HSE06 gives Cl4CoNO3Rb3 in Pnma a magnitude of the largest Co magnetic moment within atomic spheres of 2.59 μ_B. HSE06 predicts that Br6MnPb in P-31m has a magnitude of the largest Mn magnetic moment within atomic spheres of 3.59 μ_B.